First-principles data

[r2SCAN] BiNiSe in P213: L* = 77, CIE a* = 0.00, CIELAB b* = -3, chroma (C*ab) = 3
[r2SCAN] TaNi4Au in F-43m: average Bader volume of Ta = 13.0 Å^3, average Bader volume of Ni = 10.9 Å^3, average Bader volume of Au = 17.7 Å^3
[LDA] CrAu3 in Pm-3m, spins parallel: net magnetization = 1.10 Bohr magnetons per atom
[r2SCAN+rVV10 with HSE06 band edges] trigonal La2O3(01-11) covered by Pt(110) (remark: this method failed a lab check: a barrier's change between two metals on one substrate): Schottky barrier Φn = 2.82 eV, Schottky barrier Φp = 2.45 eV